Calculated properties

crystal, symmetry, functional, result
trigonal Mo3MnGa2C2, No. 156, r²SCAN, cell volume 102.5 Å³; number of formula units Z 1
orthorhombic TmTe5, No. 63, r2SCAN+rVV10, cell volume 843.1 Å³; number of atoms in the cell 24; volume per atom 35.13 Å³
Tb5Mg24, I-43m, r²SCAN, volume of the conventional unit cell 1424 Å³; number of atoms in the cell 58; volume per atom 24.55 Å³
tetragonal NbW2Al, No. 139, PBEsol, conventional cell volume 126.2 Å³; number of formula units Z 2